Computed values

Nb5B6 (space group Cmmm)
functional: DFT (r2SCAN)
total e–ph coupling constant: 0.33
relative contribution of the three lowest phonon branches to λ: 15 %
T_c: 0.11 K
T_c (anisotropic): 0.14 K
McMillan superconducting critical temperature: 0.12 K
critical temperature T_c estimated with the Allen–Dynes equation: 0.12 K

VMo3Se4Te4 (space group Pm), uniaxially strained by -3% along [010]
functional: rev-vdW-DF2
density of states N(E) averaged over approximately E_F ± 0.4 eV: 0.416 states/eV per atom
strain energy E_s: 7.262 meV/atom
σ_uniaxial (tensile > 0): -3.491 GPa

tetragonal strontium hafnium oxide, substitutional Ce impurity at the Sr site
functional: r2SCAN with HSE06 band edges
remark: The perfect crystal gains by a distortion that a defect or a carrier set off in another calculation, so it is probably unstable at 0 K, and these numbers are for the undistorted form
(+2/+1) CTL above the VBM: 2.26 eV
(+2/+1) CTL below the CBM: 3.47 eV
(+1/0) CTL above the VBM: 5.28 eV
(+1/0) CTL below the CBM: 0.45 eV

Sc2AuAl (space group P4/mmm)
functional: DFT (r2SCAN)
worst-axis ρ_0λ: 17.8 ×10⁻¹⁶ Ω m²